First-principles data

TaV2PtN [No. 123]
functional: r²SCAN
field gradient Vzz (Ta): -28.7 ×10²¹ V/m²
field gradient's asymmetry (Ta): 0.11
quadrupole coupling size (Ta): 2198 MHz
highest NQR line (Ta): 470 MHz
field gradient Vzz (V): -5.37 ×10²¹ V/m²
field gradient's asymmetry (V): 0.56

Rb3Cd2Br7 [No. 139]
functional: r2SCAN+rVV10
field gradient Vzz (Cd): -2.53 ×10²¹ V/m²
field gradient's asymmetry (Cd): 0.00

ScCo3Si7 [No. 167]
functional: r²SCAN
field gradient Vzz (Sc): 1.86 ×10²¹ V/m²
field gradient's asymmetry (Sc): 0.00
quadrupole coupling size (Sc): 9.92 MHz
highest NQR line (Sc): 2.13 MHz
field gradient Vzz (Co): -4.86 ×10²¹ V/m²
field gradient's asymmetry (Co): 0.39

ThCoSn [No. 189]
functional: r²SCAN
field gradient Vzz (Th): -14.2 ×10²¹ V/m²
field gradient's asymmetry (Th): 0.37
quadrupole coupling size (Th): 1068 MHz
highest NQR line (Th): 313 MHz
field gradient Vzz (Sn): 7.85 ×10²¹ V/m²
field gradient's asymmetry (Sn): 0.40

TaVMo6 [No. 123]
functional: r²SCAN
field gradient Vzz (Ta): 0.46 ×10²¹ V/m²
field gradient's asymmetry (Ta): 0.00
quadrupole coupling size (Ta): 35.0 MHz
highest NQR line (Ta): 7.50 MHz
field gradient Vzz (V): -0.15 ×10²¹ V/m²
field gradient's asymmetry (V): 0.00

BaPd2Bi2 [P21/m]
functional: r2SCAN+rVV10
field gradient Vzz (Ba): 2.17 ×10²¹ V/m²
field gradient's asymmetry (Ba): 0.50
quadrupole coupling size (Ba): 12.4 MHz
highest NQR line (Ba): 6.43 MHz

HgInAlTe2Se2 [No. 1]
functional: r2SCAN+rVV10
field gradient Vzz (In): 1.31 ×10²¹ V/m²
field gradient's asymmetry (In): 0.59
quadrupole coupling size (In): 24.5 MHz
highest NQR line (In): 3.97 MHz
field gradient Vzz (Al): -0.72 ×10²¹ V/m²
field gradient's asymmetry (Al): 0.41

YSnGe [No. 63]
functional: r²SCAN
field gradient Vzz (Y): -1.64 ×10²¹ V/m²
field gradient's asymmetry (Y): 0.94
field gradient Vzz (Sn): -17.7 ×10²¹ V/m²
field gradient's asymmetry (Sn): 0.17
field gradient Vzz (Ge): -10.6 ×10²¹ V/m²
field gradient's asymmetry (Ge): 0.60

AgAuV2S4 [No. 164]
functional: r²SCAN
field gradient Vzz (Ag): -20.0 ×10²¹ V/m²
field gradient's asymmetry (Ag): 0.00
field gradient Vzz (V): -3.92 ×10²¹ V/m²
field gradient's asymmetry (V): 0.56
quadrupole coupling size (V): 4.93 MHz
highest NQR line (V): 1.02 MHz

Mg3Rh2PtIn3 [No. 189]
functional: r²SCAN
field gradient Vzz (Mg): -1.31 ×10²¹ V/m²
field gradient's asymmetry (Mg): 0.36
quadrupole coupling size (Mg): 6.29 MHz
highest NQR line (Mg): 1.84 MHz
field gradient Vzz (Rh): 2.13 ×10²¹ V/m²
field gradient's asymmetry (Rh): 0.00

Ba6Pb2NF [No. 225]
functional: r2SCAN+rVV10
field gradient Vzz (Ba): -7.35 ×10²¹ V/m²
field gradient's asymmetry (Ba): 0.00
quadrupole coupling size (Ba): 41.9 MHz
highest NQR line (Ba): 21.0 MHz
field gradient Vzz (Pb): 0.00 ×10²¹ V/m²
field gradient Vzz (N): 0.00 ×10²¹ V/m²

Sc2SnS [No. 166]
functional: r²SCAN
field gradient Vzz (Sc): -0.58 ×10²¹ V/m²
field gradient's asymmetry (Sc): 0.00
quadrupole coupling size (Sc): 3.06 MHz
highest NQR line (Sc): 0.656 MHz
field gradient Vzz (Sn): -29.4 ×10²¹ V/m²
field gradient's asymmetry (Sn): 0.00

Ta2Nb2C3 [No. 12]
functional: r²SCAN
field gradient Vzz (Ta): 9.63 ×10²¹ V/m²
field gradient's asymmetry (Ta): 0.20
quadrupole coupling size (Ta): 738 MHz
highest NQR line (Ta): 158 MHz
field gradient Vzz (Nb): -4.89 ×10²¹ V/m²
field gradient's asymmetry (Nb): 0.12

TiMnIrGa [No. 119]
functional: r²SCAN
field gradient Vzz (Ga): -1.58 ×10²¹ V/m²
field gradient's asymmetry (Ga): 0.13
quadrupole coupling size (Ga): 6.54 MHz
highest NQR line (Ga): 3.28 MHz

Cs2WBr4F2 [C2/m]
functional: r2SCAN+U+rVV10
field gradient Vzz (Cs): 5.13 ×10²¹ V/m²
field gradient's asymmetry (Cs): 0.80
quadrupole coupling size (Cs): 0.425 MHz
highest NQR line (Cs): 0.085 MHz
field gradient Vzz (W): 37.3 ×10²¹ V/m²
field gradient's asymmetry (W): 0.10

C4H5ON2Br [No. 2]
functional: r2SCAN+rVV10
field gradient Vzz (O): 17.4 ×10²¹ V/m²
field gradient's asymmetry (O): 0.50
quadrupole coupling size (O): 10.8 MHz
highest NQR line (O): 3.10 MHz
field gradient Vzz (Br): 79.0 ×10²¹ V/m²
field gradient's asymmetry (Br): 0.02

RuSn6Bi2 [No. 189]
functional: r2SCAN+rVV10
field gradient Vzz (Ru): -0.51 ×10²¹ V/m²
field gradient's asymmetry (Ru): 0.00
quadrupole coupling size (Ru): 5.65 MHz
highest NQR line (Ru): 1.69 MHz
field gradient Vzz (Bi): -24.3 ×10²¹ V/m²
field gradient's asymmetry (Bi): 0.00

TaV5Pt2 [P-4m2]
functional: r²SCAN
field gradient Vzz (Ta): 17.7 ×10²¹ V/m²
field gradient's asymmetry (Ta): 0.01
quadrupole coupling size (Ta): 1357 MHz
highest NQR line (Ta): 291 MHz

Rb2Zn3O4 [No. 15]
functional: r²SCAN
field gradient Vzz (Rb): -6.67 ×10²¹ V/m²
field gradient's asymmetry (Rb): 0.45
quadrupole coupling size (Rb): 21.5 MHz
highest NQR line (Rb): 11.1 MHz

K3Ca2TaO6 [No. 12]
functional: r²SCAN
field gradient Vzz (Ca): 3.36 ×10²¹ V/m²
field gradient's asymmetry (Ca): 0.02
quadrupole coupling size (Ca): 3.32 MHz
highest NQR line (Ca): 0.711 MHz
field gradient Vzz (Ta): 8.29 ×10²¹ V/m²
field gradient's asymmetry (Ta): 0.01

Rb2AgCu2F7 [No. 139]
functional: r2SCAN+U
field gradient Vzz (Cu): 29.2 ×10²¹ V/m²
field gradient's asymmetry (Cu): 0.00
quadrupole coupling size (Cu): 155 MHz
highest NQR line (Cu): 77.6 MHz

TlPbBiS3 [No. 11]
functional: r2SCAN+rVV10
field gradient Vzz (Tl): -6.86 ×10²¹ V/m²
field gradient's asymmetry (Tl): 0.06
field gradient Vzz (Pb): -6.45 ×10²¹ V/m²
field gradient's asymmetry (Pb): 0.77
field gradient Vzz (Bi): 2.65 ×10²¹ V/m²
field gradient's asymmetry (Bi): 0.73

ScBi2 [I4/mmm]
functional: r2SCAN+rVV10
field gradient Vzz (Sc): 2.86 ×10²¹ V/m²
field gradient's asymmetry (Sc): 0.00
quadrupole coupling size (Sc): 15.2 MHz
highest NQR line (Sc): 3.25 MHz
field gradient Vzz (Bi): 47.3 ×10²¹ V/m²
field gradient's asymmetry (Bi): 0.00

CdBrCl [No. 160]
functional: r2SCAN+rVV10
field gradient Vzz (Cd): 1.43 ×10²¹ V/m²
field gradient's asymmetry (Cd): 0.00
field gradient Vzz (Br): -1.41 ×10²¹ V/m²
field gradient's asymmetry (Br): 0.00
quadrupole coupling size (Br): 10.5 MHz
highest NQR line (Br): 5.24 MHz